wurtzite GaAs in P63mc
functional: r²SCAN
unit cell volume: 90.99 Å³
number of atoms in the cell: 4
volume per atom: 22.75 Å³

InGaSc2O6 in Cm
functional: MACE-MPA-0 (machine-learned potential)
unit cell volume (20 atoms): 249.4 Å³
volume per atom: 12.47 Å³

La-Ca-Cu-Ga compound LaCaCu₂Ga₂ in P3̄m1
functional: r²SCAN
unit cell volume (6 atoms): 129.2 Å³
volume per atom: 21.53 Å³

PbMg4S3Se2 in C2/m
functional: PBEsol
unit cell volume: 405.9 Å³
number of atoms in the cell: 20

zirconium tungsten oxide ZrWO₅ in I4mm
functional: PBE
unit cell volume (14 atoms): 278.9 Å³

HfZr3O8 in Pm-3m
functional: r2SCAN+D3(BJ)
unit cell volume: 130.2 Å³
number of atoms in the cell: 12

AgZnVSO₃ in P1
functional: PBEsol
unit cell volume (Z = 1): 115.0 Å³
volume per atom: 16.43 Å³

AlBNP in P3m1
functional: PBE+D3(BJ)
unit cell volume: 106.8 Å³
number of atoms in the cell: 8

CsCl-type LiAu in Pm-3m
functional: r²SCAN
unit cell volume: 29.60 Å³
number of formula units Z: 1

TlCu3O2 in P2
functional: PET-MAD-S 1.6 (machine-learned potential)
unit cell volume: 192.5 Å³
number of formula units Z: 2

PbCd4Te5 in Imm2
functional: r²SCAN
unit cell volume: 750.5 Å³
number of atoms in the cell: 20

La-Sc-In compound LaSc₂In₃ in P4/mmm
functional: PET-OMat-S (machine-learned potential)
unit cell volume: 151.4 Å³
number of atoms in the cell: 6
volume per atom: 25.23 Å³

cadmium iron silicide Cd₂Fe₃Si in R3̄m
functional: r²SCAN
unit cell volume (hexagonal axes, Z = 3): 264.9 Å³
volume per atom: 14.71 Å³

Y-Sc-Ag compound YScAg₂ in Fm3̄m
functional: LDA
unit cell volume (Z = 4): 326.5 Å³

Y4SiPTe2 in P2/m
functional: TM
unit cell volume: 208.1 Å³
number of formula units Z: 1

ScFe in C2/m
functional: r²SCAN
unit cell volume (156 atoms): 2647 Å³
volume per atom: 16.97 Å³

BaCaPt3O8 in R3m
functional: SevenNet-0 (machine-learned potential)
unit cell volume (hexagonal axes): 576.1 Å³
number of atoms in the cell: 39

sodium silver vanadium selenide Na₂AgVSe₄ in Pc
functional: r2SCAN+rVV10
unit cell volume: 399.4 Å³
number of formula units Z: 2

Pb₄Se₃Te in C2/m
functional: r²SCAN
unit cell volume (16 atoms): 492.0 Å³
volume per atom: 30.75 Å³

Nb-Sn compound Nb₇Sn in I4/mmm
functional: MACE-MPA-0 (machine-learned potential)
unit cell volume (Z = 2): 296.5 Å³

CaPbAlNbO₆ in R3
functional: r²SCAN
unit cell volume (hexagonal axes): 348.9 Å³
number of atoms in the cell: 30

tin zinc oxide SnZnO₂ in P4mm
functional: PBE+D3(BJ)
unit cell volume (Z = 1): 67.26 Å³

hafnium tungsten silicide Hf₂WSi₂ in P4/mbm
functional: r²SCAN
unit cell volume (10 atoms): 165.0 Å³

tantalum disilicide in Cmcm
functional: PBEsol
unit cell volume: 177.6 Å³
number of atoms in the cell: 12

samarium titanium aluminum oxide Sm₂TiAlO₆ in P4/mmm
functional: PBE
unit cell volume: 114.4 Å³
number of formula units Z: 1

Hf-Rh-Sn compound Hf₂Rh₂Sn in P4/mbm
functional: r²SCAN
unit cell volume (Z = 2): 183.4 Å³

Br₃F in Cmc2₁
functional: rVV10
unit cell volume (16 atoms): 435.1 Å³

palladium thiophosphate in P3̄m1
functional: r²SCAN
unit cell volume (Z = 1): 316.7 Å³

Ba-Rh-Pd compound Ba₅RhPd in C2/c
functional: r²SCAN
unit cell volume: 1324 Å³
number of atoms in the cell: 28
volume per atom: 47.27 Å³

La2Co2PbGe3Si2 in Cm
functional: MACE-MPA-0 (machine-learned potential)
unit cell volume (40 atoms): 780.8 Å³

strontium copper manganese oxide SrCuMn₂O₅ in P1
functional: r2SCAN+U
unit cell volume: 639.4 Å³
number of atoms in the cell: 54

Ti-Co-Cu compound Ti₂CoCu in P4/mmm
functional: EAM (force field)
unit cell volume (4 atoms): 57.78 Å³